vdW-DF3-opt2 predicts that orthorhombic NbSe5 (space group Cmcm, no. 63) has a total magnetic moment per formula unit of 0.00 μB.